First-principles data

La₅Fe₂Al₃ (Cmcm) was studied in DFT (r2SCAN), where its cell volume per atom equals 26.6 A^3/atom. Ba₂Pt₆GaB (R3̄m) was studied in DFT (r2SCAN), where its bulk modulus equals 120 GPa. Within r²SCAN+rVV10, Hf₂Zr₃P₂Te₄ (R3̄m) is found to have an interband ε2 at 0.5 eV of 35, an interband ε2 at 0.75 eV of 37, an interband ε2 at 1 eV of 30, an interband ε2 at 1.25 eV of 24, an interband ε2 at 1.5 eV of 24 and an interband ε2 at 2 eV of 14. Cs₆UO₆ (R3̄) was studied in r²SCAN+rVV10 shifted to the HSE06 gap, where its static refractive index n(0) equals 1.87, its ε∞ equals 3.49, its index of refraction n for 589 nm light equals 1.91, its long-wavelength birefringence equals 0.016, its birefringence at 589 nm equals 0.019 and its reciprocal dispersive power equals 29. A dilute As dopant in ThCr2Si2-type SmIr₂Si₂ was studied in DFT (r2SCAN) (remark: it replaces Si; with a chemical potential of -1.43 eV for the replaced atom), where its ΔH_sol (elemental solute reference) equals -0.47 eV. ZrSnBr₈ (P2) was studied in HSE06+D3, where its min. optical phonon freq. at Γ (imag. as negative) equals 23.64 1/cm. Within r²SCAN+rVV10, amorphous Nb38Ti28W18Zr16 oxide (remark: a learned potential made the glass) is found to have a ρ of 4.67 g/cm^3. YWN₃ (R3c) was studied in DFT (r2SCAN) (remark: signs depend on the cell's orientation), where its lattice-mediated part of the Pockels coefficient r33 equals 10.5 pm/V, its lattice-mediated part of the Pockels coefficient r51 equals 10.5 pm/V, its lattice-mediated part of the Pockels coefficient r13 equals 4.29 pm/V and its lattice-mediated part of the Pockels coefficient r22 equals 3.71 pm/V. Ni₆Cu₅As (Immm) was studied in DFT (r2SCAN), where its ωp equals 4.47 eV, its vF,rms equals 4.50 ×10⁵ m/s, its ρλ equals 11.7 ×10⁻¹⁶ Ω m², its lowest Drude plasma frequency equals 3.79 eV, its plasma frequency along the direction where it is highest equals 5.38 eV and its ρλ product along the best axis equals 8.31 ×10⁻¹⁶ Ω m². InIr₄Se₈ (F4̄3m) was studied in DFT (r2SCAN), where its real part of the dielectric function at 633 nm equals 11 and its imaginary permittivity ε″ at 633 nm equals 11. Within r²SCAN+rVV10, Na2Y3AgSe6 (C2/m) is found to have a zz component of the Na electric-field-gradient tensor in its principal axis system of -0.027 ×10²¹ V/m², an EFG asymmetry (Na) of 0.08, a Na quadrupolar coupling magnitude of 0.068 MHz, a Na NQR frequency ν_NQR (highest line) of 0.034 MHz, a zz component of the Ag electric-field-gradient tensor in its principal axis system of -0.76 ×10²¹ V/m² and an EFG asymmetry (Ag) of 0.06. Within r²SCAN+rVV10, C₆H₉FO₄ (P2₁2₁2₁) is found to have a valence-band separation Ev1 − Ev2 of 0.00 eV. Within DFT (r2SCAN), a dilute Cu dopant in AlTi₃N₄ (Pm3̄m) (remark: it replaces Al; with a chemical potential of -2.23 eV for the replaced atom) is found to have a ΔH_sol (elemental solute reference) of -1.29 eV. Within r²SCAN+rVV10, Zr-Al-O glass (cation ratio Zr:Al = 68:32) (remark: a learned potential made the glass) is found to have an ion-clamped dielectric constant of 4.19 and a static dielectric constant of 18.9. The (20-1) surface of C14H12Br2N2Pb (C2/c) (ending in Br (out of HBr) over H, H, H (out of HBr), PbC14N2H6, HBr, H, H, H, H, HBr and PbC14N2H6) was studied in r²SCAN+rVV10, where its surface energy σ equals 0.18 J/m2. Ag₄CuCl₇ (Cm) was studied in r²SCAN+U+rVV10, where its formation energy per atom equals -0.61 eV atom⁻¹.